Computed values

| Formula | Symmetry | Case | Method | Frequency at 50% cumulative lattice thermal conductivity [cm-1] | Frequency at 90% cumulative lattice thermal conductivity [cm-1] |
|---|---|---|---|---|---|
| GeIrMnTi | F-43m | at 600 K | r2SCAN | 88 | 223 |